DFT results

Ga<sub>2</sub>SiO<sub>5</sub> in P-1, triclinic | an optimally tuned hybrid (PBE-based) | tuned short-range exact-exchange mixing parameter 31.0 % | spread of the Wannier function used for tuning 0.87 Å²